DFT results

r2SCAN with HSE06 band edges run on LiSbF₆ in No. 148, O replacing F, at the allowed chemical potentials that minimize its formation energy finished: defect formation enthalpy with the Fermi energy at midgap = 1.99 eV
r2SCAN meta-GGA run on CuCr₂O₆ in No. 2 finished: volume = 12.2 Å³/atom
r2SCAN meta-GGA run on SnP₃O₉ in No. 149 finished: energy above the convex hull = 34 meV/atom, E_coh = 5.14 eV per atom, density = 2.78 g/cm3, DFT+SOC formation energy = -2.141 eV per atom
DFT (PBEsol) run on KSe in No. 194 finished: calculated bandgap = 0.89 eV